Simulation summary

TiFeRu₄Ge₂ (space group I4₁/amd, #141) by r2SCAN+rVV10 => magnetic moment 4.11 μB/formula unit
Co3PtNi2 (space group P3m1) by r2SCAN (remark: another spin order may be lower) => magnetic moment 7.35 μB/formula unit
La₂MnInSe₅ (space group Cmc2₁, #36) by r2SCAN+rVV10 => magnetic moment 0.00 μB/formula unit
Cu₅V₂O₁₀ (space group P1̄, #2) by r2SCAN+U (remark: the magnetic order is undecided) => magnetic moment 0.00 μB/formula unit